## CsPO<sub>2</sub>S (P-1)
r2SCAN+rVV10 results
rms vibrational amplitude of Cs in the a direction at 298 K: 0.171 angstrom
root mean square displacement (RMSD) of Cs along the crystallographic b axis at 298 K: 0.180 angstrom
rms displacement of Cs along c at 298 K: 0.180 angstrom
rms vibrational amplitude of P in the a direction at 298 K: 0.140 angstrom
root mean square displacement (RMSD) of P along the crystallographic b axis at 298 K: 0.139 angstrom
rms displacement of P along c at 298 K: 0.139 angstrom

## NiCo<sub>5</sub>O<sub>12</sub> (P-1)
r2SCAN+U+rVV10 results
rms vibrational amplitude of Ni in the a direction at 298 K: 0.052 angstrom
root mean square displacement (RMSD) of Ni along the crystallographic b axis at 298 K: 0.052 angstrom
rms displacement of Ni along c at 298 K: 0.081 angstrom
rms vibrational amplitude of Co in the a direction at 298 K: 0.055 angstrom
root mean square displacement (RMSD) of Co along the crystallographic b axis at 298 K: 0.055 angstrom
rms displacement of Co along c at 298 K: 0.087 angstrom

## In<sub>2</sub>(N<sub>2</sub>H<sub>6</sub>)F<sub>8</sub>·2H<sub>2</sub>O (P-1)
r2SCAN+rVV10 results
rms vibrational amplitude of N in the a direction at 298 K: 0.124 angstrom
root mean square displacement (RMSD) of N along the crystallographic b axis at 298 K: 0.114 angstrom
rms displacement of N along c at 298 K: 0.120 angstrom
rms vibrational amplitude of H in the a direction at 298 K: 0.167 angstrom
root mean square displacement (RMSD) of H along the crystallographic b axis at 298 K: 0.169 angstrom
rms displacement of H along c at 298 K: 0.184 angstrom

## BaCu(TeO<sub>3</sub>)<sub>2</sub> (C2/c)
r²SCAN results
root mean square displacement (RMSD) of Te along the crystallographic b axis at 298 K: 0.109 angstrom
rms displacement of Te along c at 298 K: 0.112 angstrom
root mean square displacement (RMSD) of O along the crystallographic b axis at 298 K: 0.134 angstrom
rms displacement of O along c at 298 K: 0.131 angstrom